Computed values

When Ru3TiO8 (#71) is calculated with DFT (r2SCAN), the compressive thermal stress along a per unit temperature rise in a fixed cell at 300 K is 4.2 MPa/K, the ∂P_b/∂T at constant strain at 300 K is 3.5 MPa/K and the thermal pressure coefficient along the c axis at 300 K is 3.0 MPa/K.